According to r²SCAN, SrAlSiH [P3m1, trigonal] (temp. 600 K) has a cubic anharmonic force as a percentage of the harmonic force at classical thermal displacements of 27, a percent 4-phonon contribution to τ⁻¹ of heat-carrying phonons of 14 and a percentage contribution of tunneling to thermal conductivity of 2.
At the r2SCAN + SOC level, conduction electrons in Zr<sub>2</sub>NiP<sub>2</sub> [P6<sub>3</sub>/mmc, hexagonal] (remark: The undoped crystal's own electrons and holes change the coefficient by 10 μV/K or more up to 10²¹ per cm³ at 300 K, up to 10²¹ at 600 K and up to 10²¹ at 900 K, and the second set's often at heavier doping and lower temperature too. Those values hang on the overlap, and on giving electrons and holes the same relaxation time. r2SCAN can close a real gap. HSE06 gives these bands no gap) shows a 900 K Seebeck coefficient when doped to 1e+18 carriers per cubic centimeter of -29 uV/K, a 900 K Seebeck coefficient when doped to 1e+19 carriers per cubic centimeter of -30 uV/K, a 900 K Seebeck coefficient when doped to 1e+20 carriers per cubic centimeter of -31 uV/K and a 900 K Seebeck coefficient when doped to 1e+21 carriers per cubic centimeter of -43 uV/K.